Calculated properties

Q: What does r2SCAN meta-GGA give for ScPt2B [P6_222, No. 180]?
A: The interband contribution to ε2 at 3 eV is 14 and the interband contribution to ε2 at 5 eV is 11.

Task: estimate the r2SCAN meta-GGA result for Sc4IrCu3 [P4/mmm, No. 123].
Answer: reflection dip wavelength λ_dip 450 nm and R at the reflectance dip 30 %

Q: What does r2SCAN meta-GGA give for BaTiPt [P4/nmm]?
A: The average volume per atom is 26.5 A^3/atom.

Experimentally, CoB (orthorhombic, Pnma) has a density of 7.32 g/cm³.
Q: What does r2SCAN meta-GGA give for cobalt monoboride (CoB) [P6_3/mmc, No. 194]?
A: The D_calc is 7.227 g/cm³, the ⟨dNN⟩ is 1.962 Å, the lattice parameter along the a axis is 3.133 Å, the lattice parameter c is 3.769 Å and the average Co-site bond length (6 nearest neighbors) is 2.040 Å.

Q: What does r2SCAN+rVV10 give for Y4IrTe2S [P2/m, No. 10]?
A: The formation energy per atom is -1.59 eV/atom.

Task: estimate the HSE06 hybrid DFT result for a Ga self-interstitial (Ga_i) in ordered Ga0.25Al1.75O3 [R-3, No. 148].
Answer: (+3/+1) charge transition level above the VBM 4.92 eV, (+3/+1) charge transition level below the CBM 2.53 eV, (+1/−1) charge transition level above the VBM 5.64 eV and (+1/−1) charge transition level below the CBM 1.81 eV

Task: estimate the HSE06 hybrid DFT result for K2NaFeF6 [Fm-3m, No. 225].
Answer: calculated Eg^dir 5.30 eV

Task: estimate the r2SCAN+rVV10 result for GeS2 [Ibam] (at 600 K).
Answer: κph 3.0 W m⁻¹ K⁻¹, lattice thermal conductivity without isotope scattering 3.1 W m⁻¹ K⁻¹, polycrystalline lattice thermal conductivity (100 nm grain size) 2.6 W m⁻¹ K⁻¹, phonon thermal diffusivity 2.0 mm²/s, ρc_v 1.55 MJ/(m³ K) and anharmonic linewidth/frequency (heat-capacity-weighted, %) 5.5

Task: estimate the r2SCAN shifted to the HSE06 gap result for ThPaN3 [Pnma].
Answer: direct absorption edge (α = 1 μm⁻¹) 3.35 eV, calculated offset of the absorption onset above the band gap 0.15 eV, direct absorption edge (α = 10 μm⁻¹) 3.66 eV, direct absorption coefficient at 589 nm 0.00 per μm and ideal solar cell efficiency for a 0.5 μm thick absorber with direct absorption only 2.1 %

Q: What does DD-RSH-CAM with spin-orbit coupling give for MgAl2GeN4 [I-42m]?
A: The calculated band-gap energy is 5.48 eV.

Q: What does GGA-PBEsol give for cubic antiperovskite Mg3NAs (remark: without LO-TO splitting)?
A: The highest optical phonon frequency at Γ is 553 cm^-1.

As measured, MgGeP2 (sphalerite, F-43m) has a band gap of 2.0 eV and a density of 2.92 g/cm³ (298 K, X-ray).
Task: estimate the HSE06+D3 result for chalcopyrite magnesium germanium diphosphide.
Answer: calculated Eg^dir 2.00 eV, calculated electronic band gap Eg with SOC included 1.99 eV, D_calc 3.11 g/cm³ and energy above the convex hull of competing phases 27 meV/atom

Task: estimate the r2SCAN+U and HSE06 result for BiFe2ScO6 [R3, No. 146].
Answer: maximum thickness-shear-mode (TSM) coupling coefficient k² 2.6 %, thin-film piezo coefficient e31f (max.) 0.58 C/m² and maximum energy harvesting figure of merit 1.2 GPa

Task: estimate the phonons at Γ and the response to a field (r2SCAN) result for In4S3 [Pnnm, No. 58] (temperature: 600, bands: hse06, carriers: holes, doping: 19).
Answer: static relative permittivity supplied to AMSET 24.0 and effective polar optical phonon energy ħω_po 19 meV

Q: What does r2SCAN meta-GGA give for BaHfIr [P4/nmm]?
A: The ⟨q_Bader⟩(Ba) is 1.07 e, the ⟨q_Bader⟩(Hf) is 1.46 e and the ⟨q_Bader⟩(Ir) is -2.53 e.

Task: estimate the r2SCAN meta-GGA result for Na3Mn3CrSe8 [R-3m, No. 166].
Answer: Fermi-level density of states 0.32 per eV per atom

Task: estimate the r2SCAN meta-GGA result for La3Au2In3 [P-62m].
Answer: Fermi-level density of states 0.62 per eV per atom

Q: What does BEEF-vdW give for neutral Ti on the Mo site (TiMo) in ZrTiMoCu [F-43m, No. 216] (32-atom cell, chemical potentials of the pure elements)?
A: The E_f is 0.49 eV.

Q: What does r2SCAN+rVV10 give for CrPSe3S [C2/m, No. 12] (T/K = 300)?
A: The median mean free path of heat carriers is 67 nm, the median group velocity of heat-carrying phonons is 2.2 km s⁻¹ and the median lifetime of heat-carrying phonons is 28 ps.

Task: estimate the GGA-PBEsol result for Ca4Nb2O9 [P6_3/m, No. 176].
Answer: lowest Γ-point phonon frequency excluding acoustic modes (imaginary reported as negative) -78.76 cm^-1, average high-frequency dielectric constant 3.931, directionally averaged long-wavelength refractive index 1.983 and refractive index difference ne − no -0.145

Q: What does r2SCAN meta-GGA give for ZrCu4Zn4 [I4/mmm, No. 139]?
A: The worst-axis ρ0λ is 17.3 ×10⁻¹⁶ Ω m².

Task: estimate the r2SCAN+SOC result for LaY3S6 [P2_1/m, No. 11].
Answer: magnitude of the valence-band spin splitting 0.00 meV, linear-in-k valence-band spin-splitting parameter 0.00 eV Å, conduction-band spin splitting 0.00 meV and CB spin-splitting coefficient α 0.00 eV Å

Task: estimate the vdW-DF2 result for Sc4Ir3 [R-3m, No. 166] (-1% [11-20] uniaxial strain).
Answer: density of states within about 0.2 eV of the Fermi energy 0.552 states/eV per atom

Q: What does r2SCAN+U give for FeV2(PO4)3 [P-1, No. 2]?
A: The effective electron mass at 19° to the ab-plane normal is 12 m0, the effective mass of electrons at an angle of 19° to the crystallographic a axis is 16 m0 and the electron effective mass m* along a direction tilted 23° from the reciprocal axis b* is 21 m0.

Task: estimate the r2SCAN+rVV10 result for melt-quenched amorphous 81.7SiO2–13.6Y2O3–4.7B2O3 (mol%) (remark: a learned potential made the glass).
Answer: material density 2.986 g/cm³, modulus of elasticity 68.283 GPa, mean cationic coordination number ⟨CN⟩ 4.375, average distance between bonded atoms 1.825 Å and per-atom formation energy -3.127 eV/atom

Task: estimate the r2SCAN with HSE06 band edges result for a Si self-interstitial (Si_i) in ordered Ge0.25Si0.75O2 [P3_221, No. 154] (in the growth regime where the defect forms most readily) (remark: further charges may be stable).
Answer: formation energy in the 0 charge state with the Fermi level at the valence band maximum 7.58 eV

Task: estimate the r2SCAN+SOC result for valence-band holes in Cu2HgO4 [I4_1/a, No. 88] (remark: The undoped crystal's own electrons and holes change the coefficient by 10 μV/K or more up to 10²⁰ per cm³ at 600 K and up to 10²¹ at 900 K, and the second set's often at heavier doping and lower temperature too. Those values, of which some even have their sign reversed, hang on the gap, and on giving electrons and holes the same relaxation time. r2SCAN usually makes a gap too narrow. HSE06 gives these bands a gap of 1.58 eV).
Answer: maximum power factor per unit relaxation time (PF/τ) at 300 K 9.4 ×10¹⁰ W/(m K² s), maximum power factor per unit relaxation time (PF/τ) at 600 K 16 ×10¹⁰ W/(m K² s) and maximum power factor per unit relaxation time (PF/τ) at 900 K 19 ×10¹⁰ W/(m K² s)

Q: What does r2SCAN meta-GGA give for Cu3Al [Pm-3n]?
A: The L* (CIELAB colour) is 85, the CIELAB a* (+ red, − green) is -7, the CIELAB yellow-blue coordinate b* is 0.00 and the chroma in the CIE L*a*b* colour space is 7.

Task: estimate the r2SCAN meta-GGA result for Cr6NiRh5 [Immm, No. 71].
Answer: electric field gradient Vzz at Ni 0.85 ×10²¹ V/m², Ni quadrupolar asymmetry parameter ηQ 0.80, absolute value of the nuclear quadrupole coupling constant of nickel 3.35 MHz and highest pure quadrupole resonance frequency of nickel 1.84 MHz

Task: estimate the GGA-PBEsol result for BaPt [P6_3/mmc, No. 194].
Answer: lowest Γ-point phonon frequency excluding acoustic modes (imaginary reported as negative) 54.88 cm^-1

Q: What does HSE06 hybrid DFT give for Cu3AsSe2S2 [Fmm2]?
A: The calculated band-gap energy is 0.11 eV.

Task: estimate the r2SCAN+U+rVV10 result for KMnBr4 [P-1, No. 2].
Answer: formation energy per atom -1.25 eV/atom